First-principles data

Fe1 Ge3 La1 (I4mm, no. 107), (001) biaxial strain, ε = -1.5% | PBEsol+DMFT | largest screened d-shell local moment in the paramagnetic phase 0.233 μB | maximum instantaneous local moment of a d shell 1.709 μB | quasiparticle mass renormalisation 1.254
MgCu2O3 (Pmmn), +4.5% shear strain between [001] and [010] | PBEsol+DMFT | largest screened d-shell local moment in the paramagnetic phase 0.857 μB | maximum instantaneous local moment of a d shell 0.937 μB
Co1 Ni7 (Fm$\bar{3}$m, no. 225), substitutional palladium impurity at the nickel site (next to 12 Ni), substituted fraction x = 1/28 | PBEsol+DMFT | largest screened d-shell local moment in the paramagnetic phase 1.458 μB | maximum instantaneous local moment of a d shell 1.815 μB
Cr1 Li1 O2 (Cmcm, no. 63) | PBEsol+DMFT | largest screened d-shell local moment in the paramagnetic phase 2.862 μB | maximum instantaneous local moment of a d shell 3.014 μB